DFT results

Compound, Space group, Case, Theory, Remark, Result
RuPtRhAl3, Amm2, -, PET-MAD-S 1.6 (machine-learned potential), -, formation energy from the elements -0.75 eV/atom
Cs3PbMn2Cl9, P-3m1, -, r²SCAN+U+rVV10 shifted to the HSE06 gap, -, zero-frequency electronic refractive index 1.83; ε_inf 3.35; real refractive index (589 nm) 1.87; long-wavelength Δn 0.005; birefringence at 589 nm 0.005; constringence 28
Ag2Ga2Te3Se, C2, temp. 300 K, r²SCAN+rVV10, -, κ_lat (a axis) 1.0 W m-1 K-1; lattice thermal conductivity along [010] 1.1 W m-1 K-1; κL along c 1.1 W m-1 K-1
LaCeBr6, P-6, -, r²SCAN+U, -, μ_0M_s 0.046 T
Rb3MoO4, P21/c, -, r²SCAN+U, -, V/N 20.9 A^3/atom
SiSe2, I-42d, B on Si's site, r²SCAN+rVV10 with HSE06 band edges, further charges may be stable, emission bandwidth at room temperature for electron capture by a center of charge 0 0.41 eV
NiPdGaF6, C2/c, at 600 K, r²SCAN+U, -, frequency below which phonons contribute 50% of κL in 100 nm grains 53 cm-1; frequency below which phonons contribute 90% of κL in 100 nm grains 200 cm-1
MgCd3Te4, Amm2, "Zn substituting for Cd (site 1 of 2), 1 in 12", DFT (PBEsol), -, substitution energy 0.02 eV
La2Ni2In, Cmmm, -, r2SCAN meta-GGA, -, 5s-projected electron count per In site in the occupied bands 1.2; In 5s-band center vs. EF (occupied states) -5.39 eV; 5p-projected electron count per In site in the occupied bands 2.0; In 5p-band center vs. EF (occupied states) -1.63 eV
Mg2GeSe4, Fd-3m, at 3 GPa, PET-MAD-S 1.6 (machine-learned potential), without LO-TO splitting, top zone-centre optical mode 341 cm-1
Cd5S4Se, R3m, at 2 GPa, DFT-LDA, -, computed minimum vertical band gap 0.606 eV
Na2CaVO(PO4)2, Pnma, at 600 K, r²SCAN+U, -, κ_lat (a axis) 1.6 W m-1 K-1; lattice thermal conductivity along [010] 1.9 W m-1 K-1; κL along c 1.4 W m-1 K-1